Crystal; Symmetry; Case; Method; Remark; Result; experimental value
Au₄BiSb₃; Pm-3m, cubic; -; DFT-r2SCAN; -; "interband ε2 (3 eV) 6.6; interband ε2 (5 eV) 3.3"; -
EuYPb₆; P4/mmm, tetragonal; -; DFT-r2SCAN; -; "nearest neighbours (Pb–Pb) 3.44 Å; nearest neighbours (Y–Pb) 3.44 Å; nearest neighbours (Eu–Pb) 3.45 Å"; -
CuCrV₄O₁₂; C2, monoclinic; -; r2SCAN+SOC; -; spin magnetisation 0.15 T; -
ZrSn₂Se₄; Pbam, orthorhombic; free carriers (electrons); r2SCAN+SOC; The undoped crystal's own electrons and holes change the coefficient by 10 μV/K or more up to 10¹⁸ per cm³ at 600 K and up to 10¹⁹ at 900 K, and the second set's often at heavier doping and lower temperature too. Those values hang on the gap, and on giving electrons and holes the same relaxation time. r2SCAN usually makes a gap too narrow. HSE06 gives these bands a gap of 0.99 eV; "Seebeck coefficient at 600 K (doping 1e+18 per cm³) -622 μV/K; Seebeck coefficient at 600 K (doping 1e+19 per cm³) -471 μV/K; Seebeck coefficient at 600 K (doping 1e+20 per cm³) -273 μV/K; Seebeck coefficient at 600 K (doping 1e+21 per cm³) -79 μV/K"; -
ZnGaAlS₄; I-4, tetragonal; -; DFT-r2SCAN; -; "powder d 9.50 pm/V; largest d with pump and harmonic polarised alike 13.0 pm/V; Miller ratio 0.138 pm/V"; -
MoW2Al6; C222; -; DFT-r2SCAN; doubtful: two programs disagree under PBEsol; extinction coefficient at 589 nm 2.645; -
Ti2Pd3Au2; C2/m; -; DFT-r2SCAN; -; "colour CIELAB (L*) 78; colour CIELAB (a*) 0.00; colour CIELAB (b*) 1; colour CIELAB (C*) 1"; -
V₃Te₄; C2/m, monoclinic; -; DFT-r2SCAN; -; "mean Bader charge (V) 1.13 e; mean Bader charge (Te) -0.84 e"; -
Ca11Bi10; I4/mmm; (001) surface, ending in half a plane of Bi over 4 Ca; r2SCAN+rVV10; -; surface energy 0.80 J/m²; -
C₁₅H₁₄N₂O; P-1, triclinic; -; r2SCAN+rVV10; -; distance to the next valence band 0.02 eV; -
Cu₂CdSnTe₃S; Cm, monoclinic; -; HSE06+SOC; -; "undoped conductivity over relaxation time (300 K) 6.3e-06 ×10¹⁸ per Ω m s; undoped conductivity over relaxation time (600 K) 0.0082 ×10¹⁸ per Ω m s; undoped conductivity over relaxation time (900 K) 0.12 ×10¹⁸ per Ω m s"; -
Y2RhGe; Amm2; on the lattice of Y2AuGe; PET-OMAD-S (machine-learned potential); without LO-TO splitting; highest zone-center phonon 194 cm⁻¹; -
Sr₂PdAu₃Sn₄; P-4m2, tetragonal; -; DFT-r2SCAN; -; density 9.06 g/cm³; -
AsAlNSb; P3m1, trigonal; -; BEEF-vdW; -; median energy of the optical transitions 2.028 eV; -
LaPSe; Pnma, orthorhombic; neutral selenium vacancy defect (Vac(Se)), 24 atoms per supercell, pure elements as reference; SevenNet-l3i5 (machine-learned potential); -; formation energy 2.63 eV; -
CsIBr6; R-3; -; MS1; doubtful; electron effective mass 1.04 electron masses; -
LaZn5 on ZnO(10-10); -; -; DFT-r2SCAN; -; interface energy -0.43 J/m²; -
InGaWO₆; P-31c, trigonal; -; DFT-r2SCAN; -; "elastic constant (C11) 333 GPa; elastic constant (C12) 157 GPa; elastic constant (C13) 120 GPa; elastic constant (C33) 223 GPa; elastic constant (C44) 70.5 GPa; elastic constant (C15) 6.7 GPa"; -
BaAuAlGe₂; I4mm, tetragonal; -; DFT-r2SCAN; -; "elastic constant (C11) 108 GPa; elastic constant (C12) 48.2 GPa; elastic constant (C13) 51.5 GPa; elastic constant (C33) 107 GPa; elastic constant (C44) 49.0 GPa; elastic constant (C66) 32.4 GPa"; -
La₄Ni₃Ge₈; Pmm2, orthorhombic; -; DFT-r2SCAN; -; "electrons per atom (filled shells, La 5d) 2.2; band centre from the Fermi level (filled shells, La 5d) -2.57 eV; electrons per atom (filled shells, La 4f) 0.2; band centre from the Fermi level (filled shells, La 4f) -1.66 eV; electrons per atom (filled shells, Ni 3d) 8.8; band centre from the Fermi level (filled shells, Ni 3d) -2.13 eV"; -
NbCoNiZn; F-43m, cubic; -; DFT-r2SCAN; -; "shear modulus 89.2 GPa; Young's modulus 231 GPa; Poisson ratio 0.30; density 8.79 g/cm³; hydrostatic bulk modulus 190 GPa; universal anisotropy index 1.1"; -
MnTaO₃F; P-1, triclinic; -; DFT-HSE06; -; calculated band gap 4.35 eV; -
AgGa₂SbTe₂; I-4m2, tetragonal; -; SevenNet-0 (machine-learned potential); -; volume 31.3 Å³ per atom; -
CuHg₂InS₄; Pmn2₁, orthorhombic; tin on the indium site (Sn(In)), growth conditions giving the lowest defect formation energy; r2SCAN with HSE06 band edges; -; formation energy with Fermi level in mid gap -0.10 eV; -
MnHfSe₄; P2/m, monoclinic; -; r2SCAN+rVV10; -; bulk modulus 34 GPa; -
Li2Si2O5; Ccc2; at 300 K; DFT-r2SCAN; -; "cubic forces at classical thermal displacements percent of harmonic 14; four phonon percent of heat carrying phonons scattering 15; tunnelling percent of conductivity 7"; -
Na₂ZnPtO₄; P2/m, monoclinic; -; DFT-r2SCAN; -; "electron mass (along b) 0.79 m_e; electron mass (at 7° from the normal to the bc plane) 0.89 m_e; electron mass (at 7° from c) 1.3 m_e"; -
cubic MnV₂O₄; -; -; DFT-r2SCAN; the magnetic order is undecided; magnetic moment 0.43 μB per atom; saturation moment per atom = 0.3 μB (spinel, 4.2 K)
AlSiO₃(OH); P2₁/c, monoclinic; -; DFT-r2SCAN; -; "electrons per atom (filled shells, O 2p) 5.1; band centre from the valence band top (filled shells, O 2p) -3.27 eV"; -
YScUO₆; P-31c, trigonal; -; DFT-r2SCAN; -; "energy above hull 78 meV/atom; cohesive energy 7.01 eV/atom; density 6.23 g/cm³; formation energy with spin-orbit coupling -3.633 eV/atom"; -
MgScInS₄; P-4m2, tetragonal; -; r2SCAN+rVV10; -; volume 21.9 Å³ per atom; -
HfTiO₄; I4₁/a, tetragonal; -; DFT-r2SCAN; -; "hole mass (in the ab plane) 1.9 m_e; hole mass (along c) 3.6 m_e"; -